First-principles data

calcium scandium nickel silicide (CaScNi2Si4) in Amm2, #38 by r²SCAN -> interband imaginary permittivity ε″ at 3 eV 13, interband imaginary permittivity ε″ at 5 eV 9.1
La3SbN in P63/mmc by r2SCAN+rVV10 -> interband imaginary permittivity ε″ at 3 eV 8.6, interband imaginary permittivity ε″ at 5 eV 10
Chevrel-phase SmMo6Se8 by r²SCAN -> interband imaginary permittivity ε″ at 3 eV 13, interband imaginary permittivity ε″ at 5 eV 13
intermetallic CuAgAl2 in P4/mmm, #123 by r²SCAN -> interband imaginary permittivity ε″ at 0.5 eV 68, interband imaginary permittivity ε″ at 0.75 eV 89, interband imaginary permittivity ε″ at 1 eV 53, interband imaginary permittivity ε″ at 1.25 eV 33, interband imaginary permittivity ε″ at 1.5 eV 24, interband imaginary permittivity ε″ at 2 eV 16